Simulation summary

| crystal | space group | theory | result |
|---|---|---|---|
| Sn3AuRh4La2 | P-4m2 | DFT (r2SCAN) | electrons per atom (filled shells, La 5d) 2.0; band centre from the Fermi level (filled shells, La 5d) -2.48 eV; electrons per atom (filled shells, La 4f) 0.2; band centre from the Fermi level (filled shells, La 4f) -1.68 eV; electrons per atom (filled shells, Rh 4d) 8.5; band centre from the Fermi level (filled shells, Rh 4d) -2.27 eV |
| ZnSrOTe | Cmc2_1 | DFT (r2SCAN) | electrons per atom (filled shells, Zn 3d) 9.9; band centre from the valence band top (filled shells, Zn 3d) -6.13 eV; electrons per atom (filled shells, O 2p) 5.4; band centre from the valence band top (filled shells, O 2p) -2.74 eV; electrons per atom (filled shells, Te 5s) 1.9; band centre from the valence band top (filled shells, Te 5s) -10.31 eV |
| RuRb5O4F2 | Amm2 | DFT (r2SCAN) | electrons per atom (filled shells, F 2p) 5.8; band centre from the valence band top (filled shells, F 2p) -4.87 eV |
| Rh4MgY2As3 | P-4m2 | DFT (r2SCAN) | electrons per atom (filled shells, As 4p) 3.7; band centre from the Fermi level (filled shells, As 4p) -4.48 eV |
| Y3RuI3 | P21/m | r²SCAN+rVV10 | electrons per atom (filled shells, Y 4d) 2.0; band centre from the Fermi level (filled shells, Y 4d) -2.57 eV; electrons per atom (filled shells, Ru 4d) 7.5; band centre from the Fermi level (filled shells, Ru 4d) -2.05 eV; electrons per atom (filled shells, I 5p) 5.3; band centre from the Fermi level (filled shells, I 5p) -4.65 eV |
| triclinic H3BO3 | P-1 | r²SCAN+rVV10 | electrons per atom (filled shells, H 1s) 0.4; band centre from the valence band top (filled shells, H 1s) -6.16 eV; electrons per atom (filled shells, B 2p) 1.1; band centre from the valence band top (filled shells, B 2p) -4.07 eV; electrons per atom (filled shells, O 2p) 5.0; band centre from the valence band top (filled shells, O 2p) -2.72 eV |
| C12H16I3KMnO15 | P1 | r²SCAN+U+rVV10 | electrons per atom (filled shells, K 3p) 6.0; band centre from the valence band top (filled shells, K 3p) -12.48 eV; electrons per atom (filled shells, Mn 3d) 5.2; band centre from the valence band top (filled shells, Mn 3d) -2.28 eV; electrons per atom (filled shells, H 1s) 0.5; band centre from the valence band top (filled shells, H 1s) -6.94 eV |
| Mo4Hf9As | P6_3/mmc | DFT (r2SCAN) | electrons per atom (filled shells, Hf 5d) 3.0; band centre from the Fermi level (filled shells, Hf 5d) -1.85 eV; electrons per atom (filled shells, Mo 4d) 5.3; band centre from the Fermi level (filled shells, Mo 4d) -2.18 eV; electrons per atom (filled shells, As 4s) 1.5; band centre from the Fermi level (filled shells, As 4s) -12.44 eV |
| VSbP2O8 | P2_1/m | r²SCAN+U | electrons per atom (filled shells, P 3p) 1.0; band centre from the valence band top (filled shells, P 3p) -6.53 eV; electrons per atom (filled shells, O 2p) 5.0; band centre from the valence band top (filled shells, O 2p) -4.40 eV |
| NbBi2CaO8 | Cmmm | DFT (r2SCAN) | electrons per atom (filled shells, Bi 6s) 1.2; band centre from the Fermi level (filled shells, Bi 6s) -9.76 eV; electrons per atom (filled shells, Bi 6p) 1.1; band centre from the Fermi level (filled shells, Bi 6p) -5.31 eV; electrons per atom (filled shells, Nb 4d) 2.5; band centre from the Fermi level (filled shells, Nb 4d) -4.74 eV |
| ScZn2In | Ama2 | DFT (r2SCAN) | electrons per atom (filled shells, In 5p) 2.9; band centre from the Fermi level (filled shells, In 5p) -3.36 eV |
| Ba4Sr9Ca2 | P-1 | DFT (r2SCAN) | electrons per atom (filled shells, Ba 5p) 6.0; band centre from the Fermi level (filled shells, Ba 5p) -14.59 eV |
| Re2LaSi2 | Imma | DFT (r2SCAN) | electrons per atom (filled shells, Si 3p) 2.9; band centre from the Fermi level (filled shells, Si 3p) -3.63 eV |
| Sr4AgZn3 | Pmm2 | DFT (r2SCAN) | electrons per atom (filled shells, Ag 4d) 9.9; band centre from the Fermi level (filled shells, Ag 4d) -5.14 eV; electrons per atom (filled shells, Zn 3d) 10; band centre from the Fermi level (filled shells, Zn 3d) -7.38 eV |
| LaZnSn | P-6m2 | DFT (r2SCAN) | electrons per atom (filled shells, Sn 5s) 1.4; band centre from the Fermi level (filled shells, Sn 5s) -7.68 eV; electrons per atom (filled shells, Sn 5p) 3.4; band centre from the Fermi level (filled shells, Sn 5p) -2.24 eV |
| PdRh2Ge2 | P4/mbm | DFT (r2SCAN) | electrons per atom (filled shells, Rh 4d) 8.4; band centre from the Fermi level (filled shells, Rh 4d) -3.00 eV; electrons per atom (filled shells, Pd 4d) 9.4; band centre from the Fermi level (filled shells, Pd 4d) -2.61 eV; electrons per atom (filled shells, Ge 4s) 1.3; band centre from the Fermi level (filled shells, Ge 4s) -9.92 eV |
| GaPd3 | I4/mcm | DFT (r2SCAN) | electrons per atom (filled shells, Pd 4d) 9.3; band centre from the Fermi level (filled shells, Pd 4d) -2.70 eV; electrons per atom (filled shells, Ga 4s) 1.2; band centre from the Fermi level (filled shells, Ga 4s) -6.81 eV; electrons per atom (filled shells, Ga 4p) 2.0; band centre from the Fermi level (filled shells, Ga 4p) -3.82 eV |
| GaV2N | R3m | DFT (r2SCAN) | electrons per atom (filled shells, V 3d) 3.8; band centre from the Fermi level (filled shells, V 3d) -2.66 eV; electrons per atom (filled shells, Ga 4s) 1.1; band centre from the Fermi level (filled shells, Ga 4s) -6.96 eV; electrons per atom (filled shells, Ga 4p) 2.3; band centre from the Fermi level (filled shells, Ga 4p) -3.91 eV |
| YRuPdSi2 | I-4m2 | DFT (r2SCAN) | electrons per atom (filled shells, Y 4d) 2.1; band centre from the Fermi level (filled shells, Y 4d) -2.85 eV; electrons per atom (filled shells, Ru 4d) 7.5; band centre from the Fermi level (filled shells, Ru 4d) -2.73 eV; electrons per atom (filled shells, Pd 4d) 9.2; band centre from the Fermi level (filled shells, Pd 4d) -4.58 eV |
| C6H9KO8 | P2_1 | r²SCAN+rVV10 | electrons per atom (filled shells, K 3p) 6.0; band centre from the valence band top (filled shells, K 3p) -11.20 eV; electrons per atom (filled shells, H 1s) 0.5; band centre from the valence band top (filled shells, H 1s) -5.98 eV; electrons per atom (filled shells, C 2p) 2.3; band centre from the valence band top (filled shells, C 2p) -5.57 eV |
| SrFeBP2O10H2 | C2/c | r²SCAN+U | electrons per atom (filled shells, P 3p) 1.1; band centre from the valence band top (filled shells, P 3p) -5.00 eV; electrons per atom (filled shells, O 2p) 5.1; band centre from the valence band top (filled shells, O 2p) -2.97 eV |
| Sr3Zn2 | Immm | DFT (r2SCAN) | electrons per atom (filled shells, Zn 3d) 10; band centre from the Fermi level (filled shells, Zn 3d) -7.33 eV |
| BiSb3 | R-3m | r²SCAN+rVV10 | electrons per atom (filled shells, Bi 6s) 1.9; band centre from the Fermi level (filled shells, Bi 6s) -11.26 eV; electrons per atom (filled shells, Bi 6p) 3.0; band centre from the Fermi level (filled shells, Bi 6p) -3.36 eV; electrons per atom (filled shells, Sb 5s) 1.8; band centre from the Fermi level (filled shells, Sb 5s) -9.36 eV |
| AuPd4Sc | Cmmm | DFT (r2SCAN) | electrons per atom (filled shells, Sc 3d) 1.7; band centre from the Fermi level (filled shells, Sc 3d) -2.97 eV; electrons per atom (filled shells, Pd 4d) 9.4; band centre from the Fermi level (filled shells, Pd 4d) -2.62 eV; electrons per atom (filled shells, Au 5d) 9.6; band centre from the Fermi level (filled shells, Au 5d) -4.96 eV |